First-principles data

Co3In2Ge2 (space group Immm) by PBEsol+DMFT at 600 K with a fixed double counting, paramagnetic => paramagnet's gap by DMFT 0.0 eV, mass enhancement by DMFT 1.54, electronic heat capacity coefficient γ by DMFT, per formula unit 18.6 mJ/(mol K²), largest instantaneous local moment along one axis by DMFT 1.39 μB, paramagnet's largest lasting local moment along one axis by DMFT 0.27 μB
Th4Si3S (space group I4/mmm, No. 139) by r²SCAN => field gradient Vzz (S) -0.03 ×10²¹ V/m²